First-principles data

Hf4O (Pm-3m)
functional: PBEsol
formation energy: -1.10 eV/atom

K3W2O7 (I4/mmm)
functional: r2SCAN+rVV10
formation energy: -2.37 eV/atom